First-principles data

Calculations on Ru3Cu4Co (space group Amm2) with PBEsol+DMFT yield a largest lasting moment of a d shell in the paramagnet of 0.468 μB, a largest instantaneous moment of a d shell of 1.563 μB and a mass enhancement of the quasiparticles of 1.383.
Calculations on a sulfur atom occupying a nitrogen lattice site (S(N)) in rhombohedral ZrMgN2 (space group R-3m, no. 166) (defect formation energy minimized over growth conditions) with r²SCAN with HSE06 band edges (remark: further charges may be stable) yield a formation energy with Fermi level in mid gap of 1.24 eV.
With r²SCAN, we obtain for orthorhombic Fe2Zr3Si3 (space group Cmcm, no. 63) an elastic constant (C44) of 89.8 GPa, an elastic constant (C55) of 109 GPa and an elastic constant (C66) of 126 GPa.
With r²SCAN shifted to the HSE06 gap, we obtain for orthorhombic calcium tetraborate (space group Pmn21, no. 31) a refractive index at long wavelengths of 1.69, an electronic permittivity of 2.87, a refractive index at 589 nm of 1.70, a birefringence at long wavelengths of 0.003, a birefringence at 589 nm of 0.003 and a Abbe number of 100.
Calculations on hexagonal InCuLa (space group P63/mmc, no. 194) with HSE06 yield a volume of 25.1 Å³/atom.
With the study of adsorption in HSE06+D4 (starting from r²SCAN's structures), we obtain for the (100) surface of TiAs2 (space group Pnnm) an adsorption energy of O by HSE06+D4 of -1.03 eV.
Calculations on trigonal ZrTe2(0001) on top of fluorite-type HgF2(111), fit 2 with r²SCAN+rVV10 (remark: this method failed a lab check: work of separation) yield a work of separation of 0.440 J/m².
With r²SCAN, we obtain for monoclinic Pd8AsS2 (space group C2/m, no. 12) a mean Bader charge (Pd) of 0.07 e, a mean Bader charge (As) of 0.20 e and a mean Bader charge (S) of -0.36 e.
Calculations on monoclinic SnZnAsP (space group Cc, no. 9) with r²SCAN yield a mean Bader basin volume (Zn) of 15.5 Å³, a mean Bader basin volume (Sn) of 23.3 Å³, a mean Bader basin volume (As) of 29.5 Å³ and a mean Bader basin volume (P) of 27.3 Å³.
Calculations on the (101) surface plane of tetragonal Ga8PdMn3 (space group P4/mmm, no. 123) with r²SCAN yield a surface energy of 1.14 J/m2.
With r²SCAN, we obtain for monoclinic Sn2In8Pd (space group C2/m, no. 12) a unscreened plasma energy of free electrons of 5.90 eV, a least unscreened plasma energy over polarisations of 4.84 eV, a lowest plasmon of 11.72 eV, a plasmonic quality −ε1/ε2 at 633 nm of 1.1, a sunlight absorbed by an opaque piece of 19 % and a daylight through a 10 nm film of 14 %.
With HSE06, we obtain for tetragonal Cu3Ag2Ta (space group P4mm, no. 99) (at p = 8 GPa) a lowest optical phonon at the zone centre (negative if imaginary) of 79.38 cm⁻¹.
With r²SCAN, we obtain for cubic Rh3ScC (space group Pm-3m, no. 221) (remark: metallic, and in good metals electrons carry most of the heat) a bulk over shear modulus of 2.46, a longitudinal sound speed of 6.31 km/s, a transverse sound speed of 3.24 km/s, a mean sound speed of 3.63 km/s, a Debye temperature of 454 K and a minimum lattice thermal conductivity of 1.3 W/(m K).
With r²SCAN, we obtain for trigonal SnCo8Sc3 (space group P3m1, no. 156) a magnetisation of 0.79 T and a spin polarisation at Fermi level of -68 %.
With r²SCAN+U, we obtain for orthorhombic VGa2O4 (space group Imma, no. 74) (evaluated at temperature T = 300 K) a lattice thermal conductivity of 24 W/(m K), an isotopically pure lattice thermal conductivity of 24 W/(m K), a lattice thermal conductivity in 100 nm grains of 11 W/(m K), a lattice thermal diffusivity of 8.0 mm²/s, an isochoric heat capacity of 2.99 MJ/(m³ K) and a heat capacity weighted anharmonic linewidth percent of frequency of 1.1.
With r²SCAN+rVV10, we obtain for tetragonal Au2CaF12 (space group P-4m2, no. 115) an energy above hull of 34 meV/atom, a cohesive energy of 3.03 eV/atom, a density of 4.70 g/cm³ and a formation energy with spin-orbit coupling of -1.694 eV/atom.
Calculations on hexagonal rubidium manganese trichloride (space group P63/mmc, no. 194) with r²SCAN+U+rVV10 yield an electrons per atom (filled shells, Rb 4p) of 6.0, a band centre from the valence band top (filled shells, Rb 4p) of -9.26 eV, an electrons per atom (filled shells, Mn 3d) of 5.2, a band centre from the valence band top (filled shells, Mn 3d) of -2.58 eV, an electrons per atom (filled shells, Cl 3p) of 5.7 and a band centre from the valence band top (filled shells, Cl 3p) of -2.06 eV.
With HSE06, we obtain for KCN7 (space group P21/c) a theoretical band gap of 4.62 eV.
Calculations on orthorhombic tantalum digermanide (space group Pnma, no. 62) (uniaxial strain ε = +1.5% along [100]) with PET-OMAD-S (machine-learned potential) yield an energy relative to the unstrained cell of 2.248 meV/atom and a uniaxial stress, positive in tension of 2.887 GPa.
With r²SCAN+U and HSE06, we obtain for triclinic CrZnLa2O6 (space group P-1, no. 2) a static permittivity of 36.1.
With HSE06+BSE, we obtain for tetragonal ZnLiAsO4 (space group I-4, no. 82) a binding energy of the lowest direct exciton of 0.985 eV, an energy of the lowest bright exciton of 4.574 eV and a refractive index at 589 nm with excitons of 1.758.
Calculations on titanite-type TaAlCaO5 with r²SCAN yield a mean Bader charge (Ca) of 1.65 e, a mean Bader charge (Al) of 2.56 e, a mean Bader charge (Ta) of 3.08 e and a mean Bader charge (O) of -1.46 e.
Calculations on orthorhombic Sb2S3(100) on top of hexagonal Si3N4(10-10) with r²SCAN+rVV10 yield a work of separation of 0.869 J/m², a shortest distance across of 2.05 Å and an interface dipole of -1.78 eV.
Calculations on LaMo6Se8 (space group R-3) with r²SCAN yield a density of 7.00 g/cm³.